Simulation summary

With r²SCAN, we obtain for MgWB4 in Immm a conventional cell volume (Z = 2) of 105.4 Å³ and a volume per atom of 8.780 Å³.